DFT results

Crystal, Space group, Case, Functional, Remark, Result, measured
alpha-manganese sulfide, -, -, DFT (r2SCAN), -, maximum local moment m_max 4.30 μB; magnetic polarization J 0.00 T; min(E_non-FM) − EFM -116 meV per magnetic atom, "ordered moment 5 μB (α, for Mn, low temperature, neutron diffraction)"
CsIn4Br5, I4/mmm, -, r2SCAN+rVV10 shifted to the HSE06 gap, -, ordinary refractive index at 589 nm 2.49; real part of the refractive index for E ∥ c at 589 nm 2.43, -
Ba2InSbSe5, Cmc21, "Te on Sb's site, in the growth that favours it most", r2SCAN+rVV10 with HSE06 band edges, "further charges may be stable; By its imaginary polar vibration the perfect crystal would distort at 0 K, and these numbers are for the undistorted form", energy of defect formation with the Fermi level at the gap centre 0.40 eV, -
NiPtTi2Ge2, P-4m2, -, hybrid DFT (HSE06), -, theoretical energy gap 0.59 eV, -
ScAs3O9, Cc, -, DFT (r2SCAN), -, longitudinal e_max 0.20 C/m2; longitudinal d_max 3.3 pC/N; largest shear piezoelectric modulus d 6.3 pC/N; absolute value of the hydrostatic piezoelectric modulus dh 2.6 pC/N; largest longitudinal piezoelectric voltage constant 49.3 mV m/N; largest squared thickness coupling factor 0.7 %, -
NiFe5, P4/mmm, +1.5% axial strain in the [001] direction, DFT (PBEsol), not the ground state, V/N 11.1 Å3/atom, -
cobalt phosphosulfide (CoPS), Pbca, -, DFT (r2SCAN), -, "r.m.s. amplitude of vibration of cobalt parallel to the a axis at 298 K 0.051 Å; b-axis RMS displacement of Co at 298 K 0.052 Å; u_rms,∥c(Co, 298 K) 0.052 Å; r.m.s. amplitude of vibration of phosphorus parallel to the a axis at 298 K 0.056 Å; b-axis RMS displacement of P at 298 K 0.058 Å; u_rms,∥c(P, 298 K) 0.056 Å", -
Ba2ZnBiP, P21/m, -, r2SCAN+rVV10, -, ω_max 368 cm-1; highest Γ-point LO phonon wavenumber 368 cm-1; mean phonon frequency 117 cm-1; Debye temperature ΘD based on the mean phonon frequency ⟨ω⟩ 224 K; largest gap in the phonon spectrum 111 cm-1; zero-point vibrational energy (ZPVE) 21.7 meV atom⁻¹, -
MgCd2ZnSe4, I-4, "Cd on Zn's site, in the growth that favours it most", r2SCAN+rVV10 with HSE06 band edges, -, "E_f(q = +2, EF = E_VBM) 0.94 eV; E_f(q = 0, EF = E_VBM) 0.04 eV", -
Zn3SSe2, Cmc21, -, DFT (PBEsol), -, lowest Γ-point phonon frequency excluding acoustic modes (imaginary reported as negative) 56.16 cm-1; lattice thermal conductivity (κxx + κyy + κzz)/3 at room temperature 14.49 W/mK; average κL at room temperature (isotopically pure) 15.05 W/mK, -
In2Te2Se, Cc, -, r2SCAN+rVV10, -, shear modulus μ 14 GPa; E 36 GPa, -
SnGa2Te, I-42d, T = 600 K, r2SCAN+rVV10, -, third- to second-order force ratio F3/F2 in percent at classical thermal displacements 27; percentage contribution of four-phonon processes to the scattering of heat-carrying phonons 23; coherence contribution to lattice thermal conductivity in percent 4, -